crystal	symmetry	theory	result
Cd4TeSeS2	I-42m	r²SCAN+rVV10	unit-cell volume 449.0 Å³; number of formula units Z 2
B2 WMo	Pm-3m	SevenNet-0 (machine-learned potential)	unit cell volume (2 atoms) 32.13 Å³
ordered Cd0.75Zn0.25Te	R3m	PBEsol	cell volume (hexagonal axes) 784.5 Å³; number of atoms in the cell 24
Ta2Ir5RuC4	I4/mmm	r2SCAN	volume of the conventional unit cell 281.8 Å³; number of formula units Z 2; volume per atom 11.74 Å³
InAuPtLa	R3m	r²SCAN+SOC	unit cell volume (hexagonal axes, 12 atoms) 278.0 Å³
Rh2BaB2	I4/mmm	PBEsol	volume of the unit cell 171.2 Å³; number of formula units Z 2
HgNa2SiS4	I-4	r²SCAN+rVV10	volume of the conventional unit cell 380.3 Å³; number of formula units Z 2
Mg2CdS2Se	Imm2	r2SCAN	unit cell volume 295.6 Å³; number of atoms in the cell 12
Mn6Fe3Co2Ni	Cc	MEAM (force field)	volume of the unit cell (Z = 4) 566.7 Å³
ordered Ta0.25Nb0.75W	Cmmm	PBE	unit cell volume 273.3 Å³; number of atoms in the cell 16; volume per atom 17.08 Å³
Li5Ba	P6/mmm	PBEsol	unit-cell volume (Z = 1) 168.6 Å³
Sn2CdTe4	R-3m	r²SCAN+rVV10	conventional cell volume (hexagonal axes) 646.6 Å³; number of formula units Z 3